DFT results

Within PET-OMAD-S (machine-learned potential), Nb2Cd3Sb3P (No. 160) is found to have a cell volume V (hexagonal axes, Z = 3) of 704.9 Å³.
Within GGA-PBE, KSnAs (No. 186) is found to have a cell volume V of 196.3 Å³ and a number of formula units Z of 2.